Simulation summary

When PtGeS (Pca21) is calculated with r2SCAN+rVV10, the bulk modulus B is 154 GPa.
When a neutral missing S atom (VS) in Fe$_2$La$_2$O$_3$S$_2$ (I4/mmm) (in the sulfur-rich limit) is calculated with r2SCAN, the formation energy without structural relaxation is 4.13 eV and the change in total magnetization is 2 μB.
When SnHf$_2$S$_2$Se$_4$ (P3m1) is calculated with MACE-MPA-0+D3(BJ) (machine-learned potential), the lowest optical phonon frequency at Γ (imaginary shown as negative) is 16.18 cm⁻¹.
We ran PBE+D3 on rocksalt indium(II) telluride and found that its formation energy is -0.29 eV/atom. Experiment gives InTe (I4/mcm) a formation enthalpy of -17.2 kcal/mol (298 K).
When CaSr$_2$Ba$_2$ (Immm) is calculated with r2SCAN, the Ca magnetic moment is 0.06 μB.
We ran r2SCAN on ZnNa$_2$S$_2$ (Ibam) and found that its high-frequency relative permittivity is 3.97, its ε$_0$ − ε$_∞$ is 6.91, its refractive index is 1.99, its optical birefringence is 0.161, its sub-gap reflectivity R is 0.110 and its α$_e$ is 12.4 Å³ per formula unit.
We ran r2SCAN+U shifted to the HSE06 gap on V$_2$HfCeO$_6$ (P1) and found that its n$_∞$ is 2.17, its high-frequency relative permittivity is 4.72, its index of refraction at 589 nm is 2.45, its long-wavelength Δn is 0.119, its optical birefringence at 589 nm is 0.498 and its direct absorption edge (α = 1 μm⁻¹) is 2.12 eV.
When C$_4$H$_4$O$_2$ (P2$_1$) (under 0.5 GPa pressure) is calculated with DD-r2SCANH, the calculated energy band gap is 7.11 eV.
We ran r2SCAN on CuAlSeS (I212121) and found that its high-frequency edge of the phonon DOS is 454 cm⁻¹, its highest zone-center longitudinal optical phonon frequency is 454 cm⁻¹, its phonon band center is 218 cm⁻¹, its Debye temperature from the mean phonon frequency is 419 K, its largest gap in the phonon spectrum is 51 cm⁻¹ and its zero-point energy is 40.6 meV per atom.
When Pt$_5$Ce (P6/mmm) is calculated with WC, the total magnetic moment per atom is 0.07 Bohr magnetons per atom.
We ran r2SCAN on ZnTh$_2$ (I4/mcm) and found that its imaginary part of the interband dielectric function at 3 eV is 9.8 and its imaginary part of the interband dielectric function at 5 eV is 5.5.
We ran r2SCAN+rVV10 with HSE06 band edges on a Re dopant on a Mo site (ReMo) in 3R-molybdenum(IV) telluride and found that its (+/0) thermodynamic transition level above the valence band edge is 0.88 eV and its donor ionization energy (+/0) is 0.37 eV.
We ran r2SCAN on CrBaIO$_6$ (P312) and found that its m$_e$* (∥ ab) is 1.1 m_e and its conduction-band effective mass along c is 1.2 m_e.
We ran HSE12 on Mo$_4$WS$_4$Se$_6$ (Cm) and found that its average electron effective mass is 0.60 m_e.
When BiGa3(BO3)4 (R32) is calculated with r2SCAN, the vibrational free energy at 50 K is 99 meV per atom, the vibrational free energy at 100 K is 98 meV per atom, the vibrational free energy at 200 K is 91 meV per atom, the vibrational free energy at 298 K is 78 meV per atom, the vibrational free energy at 600 K is 10 meV per atom and the vibrational free energy at 1000 K is -131 meV per atom.
When Hf$_2$MnLi$_2$Se$_6$ (C2/m) is calculated with r2SCAN, the m*$_{DOS}$ (electrons) is 1.2 m_e, the N$_c$ at 300 K is 3.1e+19 cm⁻³, the separation between the lowest conduction band and the next one of the same spin is 0.01 eV, the hole effective mass is 2.3 m_e, the density-of-states mass m$_d$* for holes is 3.3 m_e and the effective DOS N$_v$ (T = 300 K) is 1.5e+20 cm⁻³.
When BiAgTlBr$_6$ (P-31c) is calculated with r2SCAN+rVV10, the Tl 6s orbital occupancy per atom is 1.7, the E$_F$-referenced center of mass of the occupied Tl 6s partial DOS is -4.34 eV, the Tl 6p orbital occupancy per atom is 1.1, the Ag 4d orbital occupancy per atom is 9.8, the E$_F$-referenced center of mass of the occupied Ag 4d partial DOS is -2.81 eV and the Bi 6s orbital occupancy per atom is 2.0.
When barium magnesium tetrafluoride (BaMgF$_4$) (Cmc2$_1$) is calculated with r2SCAN, the a-axis hole effective mass is 5.0 m_e, the m$_h$* along c is 14 m_e and the effective mass of holes in the b direction is 36 m_e.
When Al$_2$NiSc$_3$C (Fd-3m) is calculated with r2SCAN, the total magnetic moment per atom is 0.03 Bohr magnetons per atom.
We ran r2SCAN+U on MoMnF$_5$ (C2/c) and found that its energy above the convex hull is 38 meV per atom and its density is 4.01 g/cc.
We ran r2SCAN on Sn$_4$InZn$_3$Sr$_2$ (P-4m2) and found that its ρλ along the worst axis is 268 ×10⁻¹⁶ Ω m².
We ran r2SCAN on MgZr4Zn3 (P4/mmm) and found that its Zr 4d PDOS at E$_F$ (states/eV/Zr atom) is 0.34 and its Zn 3d PDOS at E$_F$ (states/eV/Zn atom) is 0.005.
We ran r2SCAN+rVV10 on B1 magnesium oxide (100)/tetragonal SrTiN$_2$(001) and found that its separation work is 0.605 J/m2, its minimum distance across the interface d$_{min}$ is 2.47 Å and its interface dipole Δ is 0.806 eV.
We ran r2SCAN on CuLaSb$_2$ (P4/nmm) and found that its ρ(300 K) is 32.0 uOhm cm.
When As$_{48}$Se$_{35}$In$_{17}$ glass is calculated with r2SCAN+rVV10 (remark: a learned potential made the glass), the mean Born effective charge (BEC) on arsenic atoms is 0.30 e, the mean Born effective charge (BEC) on indium atoms is 3.22 e and the mean Born effective charge (BEC) on selenium atoms is -1.98 e.
We ran r2SCAN+U on Ba2FeNbO6 (P-3m1) and found that its effective DOS N$_v$ (T = 300 K) is 1.9e+20 cm⁻³, its splitting between the top valence band and the next same-spin band is 0.00 eV and its magnitude of the VBM offset between spin channels is 0.07 eV.
We ran r2SCAN on Zn$_{13}$Au$_3$ (Amm2) and found that its hyperbolic window width is 0.00 eV and its average imaginary part of the interband relative permittivity (800–2500 nm) is 81.
We ran r2SCAN+rVV10 with HSE06 band edges on interstitial Ru (Ru$_{i}$) in 2H-tungsten(IV) selenide (P6$_3$/mmc) (optimal growth conditions for forming the defect) and found that its E$_f$(q = +2, E$_F$ = E$_{VBM}$) is 3.09 eV, its E$_f$(q = +1, E$_F$ = E$_{VBM}$) is 3.31 eV, its E$_f$(q = 0, E$_F$ = E$_{VBM}$) is 3.81 eV, its E$_f$(q = -1, E$_F$ = E$_{VBM}$) is 4.71 eV and its E$_f$(q = -2, E$_F$ = E$_{VBM}$) is 5.91 eV.
When a missing O atom (VO) in Sr$_6$YAlB$_6$O$_{18}$ (R-3) (Wyckoff position 18f (0.01, 0.26, 0.2), at the chemical potential limit most favorable to the defect) is calculated with r2SCAN with HSE06 band edges, the defect formation enthalpy with the Fermi energy at midgap is 1.31 eV.
When Li$_2$CsSbS$_4$ (I-42m) is calculated with r2SCAN+rVV10 shifted to the HSE06 gap, the direct absorption edge (α = 1 μm⁻¹) is 3.66 eV, the calculated absorption onset energy minus bandgap is 0.38 eV, the direct absorption edge (α = 10 μm⁻¹) is 3.80 eV, the coefficient of direct absorption for 589 nm light is 0.00 per μm and the theoretical maximum power conversion efficiency of a 0.5 μm thick solar cell from direct absorption is 0.7 %.
When Al6TeO12 (R-3) is calculated with HSE06, the calculated E$_g$^dir is 5.52 eV and the calculated E$_{gap}$ with SO coupling is 5.52 eV.
We ran r2SCAN+rVV10 on CrNbSe5 (P21/m) and found that its mean atomic volume is 21.6 Å3/atom.